Simulation summary

Compound, Space group, Method, Result
tetragonal Sn2Ag2La, "I4/mmm, No. 139", HISS, calculated band gap E_g 0.0 eV
orthorhombic Mn2BO3F, "Pnma, No. 62", r2SCAN+U, slope of E_g versus pressure 2.0 meV/GPa; calculated V(dE_g/dV) -0.23 eV; calculated dE_g^dir/d ln V -0.23 eV; logarithmic derivative of the magnetic moment with respect to volume 0.07; bulk modulus B 116 GPa
monoclinic Ca4SrSe5, "C2/m, No. 12", r2SCAN+rVV10, distance to the convex hull 9 meV/atom; cohesive energy (E_coh) 4.77 eV atom⁻¹; mass density 4.00 g/cc
tetragonal IrRhLaSi2, "I-4m2, No. 119", DFT-r2SCAN, Ir–Si nearest-neighbor distance 2.41 Å; Rh–Si nearest-neighbor distance 2.41 Å; La–Si nearest-neighbor distance 3.21 Å
rhombohedral InCdAsS, "R3m, No. 160", DFT-PBEsol, G_H 22.25 GPa; Hill Young's modulus E_H 59.12 GPa; C11 93.89 GPa; C12 42.77 GPa; C13 36.35 GPa; C33 98.82 GPa
monoclinic SnAg3Cl7, "Cm, No. 8", r2SCAN+rVV10, number of electrons in occupied 4d states per Ag atom 9.9; centroid of the occupied Ag 4d PDOS (E_VBM = 0) -2.01 eV; number of electrons in occupied 5s states per Sn atom 1.1; centroid of the occupied Sn 5s PDOS (E_VBM = 0) -9.11 eV; number of electrons in occupied 5p states per Sn atom 1.8; number of electrons in occupied 3p states per Cl atom 5.5
monoclinic V8Ni2O15, "C2/c, No. 15", DFT-r2SCAN, mass density 5.19 g/cc; ΔE vs. competing phases 24 meV/atom; cohesive energy (E_coh) 6.00 eV atom⁻¹; density of states at the Fermi level 0.35 per eV per atom
Ag3NpF8, I4/mmm, r2SCAN+U, plasma energy ħω_p 0.88 eV; root-mean-square Fermi velocity 0.80 ×10⁵ m/s; electrical resistivity times electron MFP 54.9 ×10⁻¹⁶ Ω m²; minimum plasma frequency 0.31 eV; plasma frequency along the direction where it is highest 1.06 eV; best-axis ρλ 38.8 ×10⁻¹⁶ Ω m²